## Hg1 O12 Pu3 Tl4 (Im-3m, cubic)
DFT (r2SCAN) results
m_e*: 0.79 m_e

## Pb4 Se2 Sn3 Te5 (R3m, rhombohedral)
DFT (r2SCAN) results
m_e*: 0.15 m_e

## ordered Rb0.4Na0.6Br (C2/m, monoclinic), uniaxial strain ∥ [001]: +1%
DFT (r2SCAN) results
remark: doubtful: differences from other cells or methods may come from unequal k-meshes, smearings or other settings
m_e*: 0.37 m_e

## GaV4Te4Se4 (F-43m)
DFT (r2SCAN) results
m_e*: 3.20 m_e

## Cr1 Fe3 Li3 O8 (C2/m, monoclinic)
r²SCAN+U results
m_e*: 4.60 m_e

## Fr2 I6 In1 Y1 (Fm-3m, cubic)
r²SCAN+rVV10 results
m_e*: 0.96 m_e

## CsSrScBr6 (P-31c)
r²SCAN+rVV10 results
m_e*: 32.00 m_e

## Au1 Cd1 La1 Sb2 (P3m1, trigonal)
DFT (r2SCAN) results
remark: doubtful: the gap is so narrow that the bands may be inverted
m_e*: 0.04 m_e

## Ag1 Sn1 Te3 Y1 (P21/m, monoclinic)
r²SCAN+rVV10 results
m_e*: 0.37 m_e

## Ag2 Ba1 Te2 (Pnma, orthorhombic)
r²SCAN+rVV10 results
m_e*: 0.49 m_e

## Cs2 O12 Sn1 Te3 (R-3m, rhombohedral)
DFT (r2SCAN) results
m_e*: 0.31 m_e

## Sc3GaO6 (Ia-3), carriers: electrons
HSE06 with spin-orbit coupling where it matters, over all directions results
m_e*: 0.47 m_e

## double perovskite Cs2BiCuCl6
r²SCAN+rVV10 results
m_e*: 0.40 m_e

## Bi1 N3 O9 (P21/c, monoclinic)
r²SCAN+rVV10 results
m_e*: 6.50 m_e

## ordered Ge0.75Si0.25C (P-6m2, hexagonal)
GLLB-SC results
m_e*: 0.46 m_e

## F6 Ge1 Zn1 (R-3, rhombohedral)
DFT (r2SCAN) results
m_e*: 0.54 m_e

## ordered Mg0.5Cd0.5Br2 (C2/m, monoclinic)
r²SCAN+rVV10 results
m_e*: 0.35 m_e

## As1 P1 Sn1 Zn1 (I212121, orthorhombic)
DFT (r2SCAN) results
m_e*: 0.06 m_e

## Cr2 Ga1 Na3 S6 (C2/m, monoclinic)
DFT (r2SCAN) results
m_e*: 4.10 m_e

## Ag4 Ba1 Cu3 F12 (Im-3, cubic)
DFT (r2SCAN) results
m_e*: 8.40 m_e

## C6H14O (C2/m, monoclinic)
r²SCAN+rVV10 results
m_e*: 1.10 m_e

## Sr4SbPBr2 (P21/m)
AM05 results
m_e*: 0.24 m_e

## AgVO3·H2O (Pnma, orthorhombic)
r²SCAN+rVV10 results
m_e*: 9.10 m_e

## Cs1 Li1 O1 (Cmce, orthorhombic)
r²SCAN+rVV10 results
m_e*: 0.82 m_e